crystal; symmetry; case; theory; remark; volume [Å³ per atom]
Co2Ag2Ir3; No. 8; -; DFT-r2SCAN; doubtful; 14
NiMnIn2O6; P21/c; -; r2SCAN+U; -; 10
WAl5; No. 155; under biaxial strain of +1% in the (10-10) plane; EAM (force field); -; 17
Ti4Pd3Pt; No. 47; -; DFT-r2SCAN; -; 16